First-principles data

Within r2SCAN+U, with HSE06's ε∞, ZnMnFe4O8 in F-43m is found to have a static dielectric constant ε0 of 15.7.
Within r2SCAN+U+rVV10, BaHgMnCl4 in P21/m is found to have a theoretical smallest valence-to-conduction band separation at the same k-point of 3.67 eV and a theoretical band-gap energy (incl. SOC) of 3.52 eV.
YZrPt2GeAs in P21/m was studied in a learned potential, on a structure that the potential relaxed and DFT didn't, where its MLIP-relaxed volume (no DFT relaxation) equals 17.65 Å³/atom, its energy of formation ΔEf from a machine-learned interatomic potential at the geometry optimized with that potential rather than DFT equals -1.141 eV per atom and its energy relative to competing phases from a machine-learning potential, on a geometry optimized with the potential but not with DFT equals 93 meV/atom.
SnNi3 in I4/mmm was studied in r²SCAN, where its average DOS within approximately ±0.2 eV of the Fermi level equals 0.918 states/eV per atom, its G_VRH equals 69.20 GPa, its Hill-averaged Young's modulus equals 184.6 GPa, its C11 equals 252.5 GPa, its C12 equals 143.5 GPa and its C13 equals 158.6 GPa.
Ag3In2(PO4)3 in C2/c (at 300 K) was studied in r²SCAN, where its frequency ω at which the normalized cumulative κL of 100 nm grains reaches 50% equals 82 cm-1 and its frequency ω at which the normalized cumulative κL of 100 nm grains reaches 90% equals 357 cm-1.
β-FeP4 was studied in r²SCAN, where its bulk/shear modulus ratio equals 1.16, its longitudinal sound velocity equals 8.74 km/s, its shear wave velocity equals 5.54 km/s, its mean sound velocity vm equals 6.09 km/s, its characteristic Debye temperature Θ equals 744 K and its amorphous limit of the lattice thermal conductivity equals 1.9 W/m·K.
R-3m Sb2Te2Se(0001) on C2/c Bi2Se3O10(100) was studied in r2SCAN+rVV10, where its separation work equals 0.165 J/m2, its minimum interfacial distance equals 3.31 Å and its interfacial dipole energy equals -0.0503 eV.
Within r2SCAN+U shifted to the HSE06 gap, AuV2O6 in C2/c is found to have a long-wavelength limit of the optical refractive index n∞ of 2.73, an electronic contribution to the dielectric constant of 7.46, a birefringence Δn at long wavelengths of 1.286, a birefringence (λ = 589 nm) of 2.234 and a photon energy hν at the 1 per micron onset of direct absorption of 1.40 eV.
BaRu2Ga2C in P4/mmm was studied in r²SCAN, where its dNN(Ru–C) equals 2.06 Å, its dNN(Ru–Ga) equals 2.58 Å and its dNN(Ba–C) equals 3.07 Å.
Within HSE, a neutral molybdenum-site vacancy in a sheet of ordered W0.5Mo0.5S2 (pure-element reservoirs, 24-atom supercell) is found to have a defect formation enthalpy ΔHf of 7.96 eV.
Within GGA-PBEsol, Cu2CaSiTe4 in I-42m is found to have a harmonic mean of the directional hole effective masses of 0.477 m_0.
Mg2Pt5ZnB2 in P4/mbm was studied in r²SCAN, where its interband part of Im ε(ω) at a photon energy of 0.5 eV equals 64, its interband part of Im ε(ω) at a photon energy of 0.75 eV equals 50, its interband part of Im ε(ω) at a photon energy of 1 eV equals 33, its interband part of Im ε(ω) at a photon energy of 1.25 eV equals 24, its interband part of Im ε(ω) at a photon energy of 1.5 eV equals 20 and its interband part of Im ε(ω) at a photon energy of 2 eV equals 18.
Within r²SCAN, Na3AuS2 in R-3c is found to have a shear modulus of 15.3 GPa, a modulus of elasticity of 39.5 GPa, a Poisson's ratio of 0.29, a mass density of 3.95 g/cm3, a B of 29.9 GPa and a universal anisotropy index A^U of 0.67.
Within r²SCAN, TaRuRhCu in F-43m is found to have a dNN(Ru–Cu) of 2.64 Å, a dNN(Ta–Rh) of 2.64 Å and a dNN(Ta–Ru) of 2.64 Å.
Within r²SCAN, the rock-salt YP(110) surface in Fm-3m (outermost layer YP, subsurface YP) is found to have a perpendicular relaxation of the outermost yttrium atoms away from the slab's central plane of -0.20 Å and a perpendicular relaxation of the outermost phosphorus atoms away from the slab's central plane of 0.03 Å.
Within r²SCAN, LaMgCuSi2 in I-4m2 is found to have a n(Si 3p) per atom summed over filled states of 3.4 and a Si 3p-band center vs. EF (occupied states) of -3.15 eV.
Ru2O2F3 in C2/c was studied in r2SCAN shifted to the HSE06 gap, where its theoretical optical absorption onset relative to Eg equals 0.09 eV, its photon energy hν at the 10 per micron onset of direct absorption equals 1.18 eV, its direct absorption coefficient at 589 nm equals 28 per μm and its theoretical maximum power conversion efficiency of a 0.5 μm thick solar cell from direct absorption equals 30.0 %.
Pm-3m ScRh3(111) deposited on P3221 SiO2(10-10) was studied in r2SCAN+rVV10 with HSE06 band edges (remark: this method failed a lab check: a barrier's change between two metals on one substrate), where its Schottky barrier height for electrons equals 3.67 eV and its Schottky barrier height for holes equals 4.20 eV.
Within r²SCAN, a random alloy of Nb2.25Ti0.75Se4 in P63/m is found to have an average magnitude of the local Nb spin moment (atomic spheres) of 0.09 μ_B and an average magnitude of the local Ti spin moment (atomic spheres) of 0.55 μ_B.
Within r²SCAN, KNaNdNbO5 in P4/nmm (remark: 4f levels left out) is found to have a first-order pressure coefficient of the electronic gap of 11.2 meV/GPa, a theoretical ∂Eg/∂(ln V) of -0.91 eV, a theoretical dE_g^dir/d ln V of -0.92 eV and a B of 81.3 GPa.
Te vacancy in PbSnTe2 in R-3m (in the growth that favours it most) was studied in r2SCAN+rVV10 with HSE06 band edges (remark: further charges may be stable), where its ΔHf (EF = E_VBM + Eg/2) equals 1.68 eV.
Rb2CmO3 in C2/m was studied in r²SCAN, where its Cm spin moment magnitude (with SOC) equals 5.66 μ_B, its abs(m_spin) on O (SOC) equals 0.13 μ_B and its total spin magnetic moment with spin-orbit coupling equals 5.83 μB per formula unit.
TiNiPdIn in F-43m was studied in r²SCAN, where its interband part of Im ε(ω) at a photon energy of 0.5 eV equals 42, its interband part of Im ε(ω) at a photon energy of 0.75 eV equals 48, its interband part of Im ε(ω) at a photon energy of 1 eV equals 27, its interband part of Im ε(ω) at a photon energy of 1.25 eV equals 16, its interband part of Im ε(ω) at a photon energy of 1.5 eV equals 15 and its interband part of Im ε(ω) at a photon energy of 2 eV equals 20.
Within MACE-MPA-0 (machine-learned potential), CsKAsH in P3m1 is found to have a C44 of 3.89 GPa, a Poisson's ratio (Voigt–Reuss–Hill average) of 0.314, a speed of sound (longitudinal, polycrystalline) of 2.345 km/s, a S-wave velocity of the polycrystalline material of 1.220 km/s and a Debye temperature from elastic constants of 124.0 K.
Fe6GaGe in P4/mmm was studied in r²SCAN, where its unscreened free-carrier plasma energy ħω_p equals 5.77 eV, its minimum unscreened plasma energy over polarizations equals 5.34 eV, its lowest plasmon energy ħω_pl equals 18.56 eV, its solar absorptivity of the opaque material equals 39 %, its visible light transmittance of a 10 nm film equals 24 % and its bandwidth of hyperbolic dispersion equals 0.00 eV.
La2Ag3ZnAl4 in P-4m2 was studied in r²SCAN, where its Zn quadrupolar coupling magnitude equals 10.2 MHz and its highest nuclear quadrupole resonance frequency of zinc equals 3.07 MHz.
tetragonal scheelite LuNbO4 was studied in GGA-PBEsol, where its min. optical phonon freq. at Γ (imag. as negative) equals 99.86 cm-1, its relative permittivity εr (electronic contribution, averaged over directions) equals 5.043, its directionally averaged long-wavelength refractive index equals 2.246 and its signed birefringence (nε − nω) equals -0.079.
Holes in SrIn2P2 in P63/mmc was studied in HSE06 + SOC, where its thermopower S with 1e+18 carriers/cm³ at 600 K equals 424 uV/K, its thermopower S with 1e+19 carriers/cm³ at 600 K equals 232 uV/K and its thermopower S with 1e+20 carriers/cm³ at 600 K equals 83 uV/K.
Within r²SCAN, LaBiO2Se in P21/m (at 600 K) is found to have a median free path of the heat carriers of 8.1 nm, a median heat-carrier speed of 2.1 km/s and a median lifetime of the phonons responsible for heat conduction of 3.8 ps.
Manganese on the tungsten site in W2B in I4/mcm (doped with 6.25% manganese) was studied in GGA-PBEsol, where its average DOS within approximately ±0.4 eV of the Fermi level equals 0.548 states/eV per atom, its spin polarization near the Fermi level equals -2.44 %, its total spin magnetic moment of the cell equals 1.544 μ_B and its maximum site-projected spin moment equals 1.405 μ_B.
Si44Te37Ge19 glass was studied in r2SCAN with HSE06's shift (remark: a learned potential made the glass), where its refractive index (1550 nm) equals 3.874.
Cadmium on the tantalum site in Ta0.2857O0.7143 glass (⟨…⟩ over sites) was studied in HSE (remark: this method missed its lab check; a learned potential made the glass), where its vertical defect level above Ev, charge state -2 to -3 equals 3.41 eV and its E_CBM − ε_vert(-2→-3) equals 1.48 eV.